Co9 Er1 Si2 (I4₁/amd) by r²SCAN -> electric field gradient Vzz at Si 2.30 ×10²¹ V/m², EFG asymmetry parameter η at the Si site 0.36
ScAl3 (R-3m), on the lattice of YAl3 by r²SCAN -> electrical resistivity at 300 K 27.9 μΩ-cm
Ba1 F12 Hg4 (Im-3m) by HSE -> calculated energy gap including spin-orbit interaction 0.00 eV
Al2 Ge1 Sn1 Sr3 (Imm2) by r²SCAN -> frequency of the lowest Γ-point optical mode (negative values denote imaginary frequencies) 59.02 cm^-1